DFT results

At the DFT-PBEsol level, Zr3SiSe [Cmcm] shows a frequency of the lowest Γ-point optical mode (negative values denote imaginary frequencies) of 76.23 cm-1.